orthorhombic Cu1 S1 Sc1 Sr1 Te2 (space group Cmcm, orthorhombic) | r2SCAN | pressure derivative of the band gap: -46.6 meV/GPa | theoretical dE_g/d ln V: 2.46 eV | theoretical V(∂E_g^dir/∂V): 1.58 eV | bulk modulus of elasticity: 52.9 GPa